Computed values

Fe6GaGe in P-6m2 by PBEsol+DMFT -> Sommerfeld constant 229.76 mJ/(mol K²)
Co3PtN in Pm-3m, +2% biaxial strain in the (001) plane by PBEsol+DMFT -> Sommerfeld constant 93.55 mJ/(mol K²)
ScTi2As in Cmcm, on the lattice of ScZr2As by PBEsol+DMFT -> Sommerfeld constant 15.156 mJ/(mol K²)
RuCo2NiIrAl5 in Amm2 by PBEsol+DMFT -> Sommerfeld constant 14.54 mJ/(mol K²)
Ti2GaP in R-3m by PBEsol+DMFT -> Sommerfeld constant 7.836 mJ/(mol K²)
Nb2Ag in I4/mmm by PBEsol+DMFT -> Sommerfeld constant 5.364 mJ/(mol K²)
LaSmRh4Si4 in Cmmm, -1% biaxial strain in the (010) plane by PBEsol+DMFT -> Sommerfeld constant 13.19 mJ/(mol K²)
La5NiTe2 in Pbam by PBEsol+DMFT -> Sommerfeld constant 31.768 mJ/(mol K²)
corundum-type Ti2O3 in R-3c, +3% uniaxial strain along [1-100] by PBEsol+DMFT -> Sommerfeld constant 5.125 mJ/(mol K²)
FeCo8 in I4/mmm by PBEsol+DMFT -> Sommerfeld constant 105.30 mJ/(mol K²)
L12 NbZn3 in Pm-3m by PBEsol+DMFT -> Sommerfeld constant 3.632 mJ/(mol K²)
BaLaRh2Ge2 in P4mm by PBEsol+DMFT -> Sommerfeld constant 7.854 mJ/(mol K²)
(110)-oriented MgAgAs-type ErNiSb surface, 6.6 Å film by PBEsol+DMFT -> Sommerfeld constant 1.659 mJ/(mol K²)
Hf3Pd2Al3 in P-62m by PBEsol+DMFT -> Sommerfeld constant 11.128 mJ/(mol K²)
CoPt in P-3m1, (10-10) surface, 4.6 Å film by PBEsol+DMFT (remark: doubtful: the cells may differ in a second way, such as a distortion that only some of them made, so their differences needn't come from the stated change) -> Sommerfeld constant 44.86 mJ/(mol K²)
CoTeI in Pmmn, +2.4% uniaxial strain along [100], other dimensions held by PBEsol+DMFT -> Sommerfeld constant 3.771 mJ/(mol K²)
Sc4RuAg3 in P4/mmm by PBEsol+DMFT -> Sommerfeld constant 12.672 mJ/(mol K²)
SrRhGa in P4/nmm by PBEsol+DMFT -> Sommerfeld constant 2.013 mJ/(mol K²)
Mn4Al3, thin film exposing the (001) face, about 10 Å thick ({100} on the underlying cubic axes), with Cd for the outermost Al by PBEsol+DMFT -> Sommerfeld constant 27.076 mJ/(mol K²)
FeNiAg2 in P4mm, on the lattice of FeNiCu2 by PBEsol+DMFT -> Sommerfeld constant 42.88 mJ/(mol K²)
V3N2 in R-3c by PBEsol+DMFT -> Sommerfeld constant 10.625 mJ/(mol K²)
MnRe3Ga4Si4 in I4mm by PBEsol+DMFT -> Sommerfeld constant 1.16 mJ/(mol K²)
HfMnIrSn in F-43m by PBEsol+DMFT -> Sommerfeld constant 1.080 mJ/(mol K²)
WRhPd6 in P4/mmm by PBEsol+DMFT -> Sommerfeld constant 22.304 mJ/(mol K²)